r²SCAN predicts that Fe5Pt3 (space group Cmmm) has a magnetic moment of 16.5 μB per formula unit.
r2SCAN+rVV10 gives Na6MnSe4 (space group P63mc) a magnetic moment of 0.00 μB per formula unit.